crystal & symmetry & functional & field gradient Vzz (Ca) [×10²¹ V/m²] & field gradient's asymmetry (Ca) & quadrupole coupling size (Ca) [MHz] & highest NQR line (Ca) [MHz] & field gradient Vzz (Fe) [×10²¹ V/m²] \\
\hline
Ca2FeIr3Ge4 & P-4m2 & r²SCAN & 1.07 & 0.10 & 1.06 & 0.227 & 3.33 \\